DFT results

When KBiCrCl6 [C2/c] is calculated with r2SCAN+U+rVV10, the effective density of valence states at 300 K is 6.4e+20 per cm³, the distance to the next valence band of its spin is 0.00 eV and the distance to the valence top of the other spin is 1.96 eV.